Computed values

| Compound | Symmetry | System | Method | Median heat-carrier MFP [nm] | Median group velocity of heat-carrying phonons [km/s] | τ_median of heat-conducting phonons [ps] |
|---|---|---|---|---|---|---|
| M'-terbium tantalate | - | T = 600 K | r2SCAN | 12 | 2.8 | 4.2 |
| Ca3Si2O7 | Ima2 | at 600 K | r2SCAN | 9.7 | 3.5 | 2.7 |
| orthorhombic PdPS (palladium phosphide sulfide) | Pbcn, no. 60 | T = 300 K | r²SCAN+rVV10 | 180 | 3.3 | 46 |
| monoclinic Sr3WO6 (tristrontium tungstate) | P21/c, no. 14 | T = 300 K | r2SCAN | 11 | 2.6 | 3.7 |
| hexagonal CaRh3B2 | P6/mmm, no. 191 | T = 300 K | r2SCAN | 31 | 3.1 | 11 |
| monoclinic CdSnAsP | Cc, no. 9 | T = 300 K | r²SCAN+rVV10 | 340 | 2.2 | 150 |
| cubic La3Y2Ga3O12 | Ia-3d, no. 230 | T = 300 K | r2SCAN | 76 | 3.0 | 17 |
| Ag2MnSnS4 | Pmn21 | at 300 K | r2SCAN | 25 | 1.5 | 14 |
| GaPSeS3 | P1 | at 600 K | r2SCAN | 25 | 2.3 | 9.8 |